First-principles data

- 2H-MoSeS in P63mc, no. 186, T = 600 K: r2SCAN+rVV10 lattice thermal conductivity 23 W/(m K), isotopically pure lattice thermal conductivity 24 W/(m K), lattice thermal conductivity in 100 nm grains 13 W/(m K), lattice thermal diffusivity 11 mm²/s, isochoric heat capacity 2.08 MJ/(m³ K), heat capacity weighted anharmonic linewidth percent of frequency 0.54